Cs<sub>3</sub>RbSb<sub>2</sub>F<sub>10</sub> in Amm2 / DFT (LDA) / unit cell volume 607.8 Å³ / number of formula units Z 2
ordered In<sub>0.5</sub>Ga<sub>0.5</sub>Sb in F-43m / PET-OMAD-S+D3(BJ) (machine-learned potential) / unit cell volume 1946 Å³ / number of atoms in the cell 64
Ca<sub>4</sub>Al<sub>6</sub>O<sub>13</sub> in I-43m / DFT-r2SCAN / unit cell volume 680.3 Å³ / number of formula units Z 2
KSrCu<sub>2</sub>Sb<sub>2</sub> in P-3m1 / r2SCAN+rVV10 / unit cell volume 164.2 Å³ / number of formula units Z 1
InGa<sub>2</sub>B<sub>2</sub>As<sub>5</sub> in R3m / DFT-HSE06 / unit cell volume (hexagonal axes, Z = 3) 602.2 Å³ / volume per atom 20.07 Å³
Pr<sub>2</sub>O<sub>2</sub>Te in I4/mmm / DFT-r2SCAN / unit cell volume (Z = 2) 218.6 Å³
Pb<sub>2</sub>Cd(BO<sub>3</sub>)<sub>2</sub> in R-3 / vdW-DF3-opt2 / unit cell volume (hexagonal axes, 33 atoms) 505.2 Å³ / volume per atom 15.31 Å³
MgSnO in Pmmm / r2SCAN+rVV10 / unit cell volume (75 atoms) 1134 Å³ / volume per atom 15.12 Å³
MoZr<sub>3</sub>N<sub>4</sub> in P-6m2 / DFT-PBEsol / unit cell volume 89.83 Å³ / number of atoms in the cell 8 / volume per atom 11.23 Å³
Cs<sub>2</sub>PdO<sub>2</sub> in Immm / r2SCAN+rVV10 / unit cell volume (10 atoms) 198.3 Å³
MgSe<sub>2</sub> in Pnnm / PET-OMat-S (machine-learned potential) / unit cell volume 142.5 Å³ / number of atoms in the cell 6 / volume per atom 23.75 Å³
YCu<sub>2</sub>Ga<sub>2</sub> in P4/nmm / r2SCAN+SOC / unit cell volume 167.8 Å³ / number of atoms in the cell 10
TaNi<sub>6</sub>Si<sub>4</sub> in P-6m2 / PET-OMat-S (machine-learned potential) / unit cell volume (11 atoms) 131.9 Å³
Au8Ge in I4/mmm / DFT-PBEsol / unit cell volume (Z = 2) 308.2 Å³
DyZr<sub>2</sub>N<sub>3</sub> in P-3m1 / DFT-r2SCAN / unit cell volume (6 atoms) 76.71 Å³ / volume per atom 12.79 Å³
MgZr3N4 in I4/mmm / DFT-r2SCAN / unit cell volume (16 atoms) 186.7 Å³
In<sub>3</sub>GaAs<sub>4</sub> in R3m / MACE-MPA-0 (machine-learned potential) / unit cell volume (hexagonal axes) 679.6 Å³ / number of formula units Z 3 / volume per atom 28.32 Å³
Gd<sub>2</sub>Ni<sub>5</sub>Cu<sub>8</sub>Al<sub>4</sub> in C2/m / DFT-r2SCAN / unit cell volume (Z = 2) 517.9 Å³
InZn in I41/amd / HSEsol / unit cell volume (8 atoms) 158.2 Å³
LaRh<sub>2</sub>P in Cmmm / MACE-MPA-0 (machine-learned potential) / unit cell volume 296.2 Å³ / number of atoms in the cell 16 / volume per atom 18.51 Å³
SnO<sub>2</sub> in Pnma / r2SCAN+D3(BJ)-ATM / unit cell volume (12 atoms) 138.3 Å³ / volume per atom 11.53 Å³
Ag<sub>2</sub>TaSbO<sub>6</sub> in Imma / r2SCAN+rVV10 / unit cell volume (Z = 4) 550.4 Å³
Sr<sub>4</sub>CdO<sub>5</sub> in I4/mmm / PBEsol+D3(BJ) / unit cell volume (20 atoms) 312.1 Å³
FeNiPd in Imm2 / DFT-r2SCAN / unit cell volume (Z = 2) 75.96 Å³